Simulation summary

GeSiTe3 (space group No. 12) by r²SCAN+rVV10 => m_h* along the heaviest direction 3.93 m0, vertical energy spacing from the valence band edge to the next band below 0.68 eV, minimum energy spacing between the highest and second-highest valence bands near the band edge 0.58 eV, magnitude of the exchange splitting of the valence band edge 0.00 eV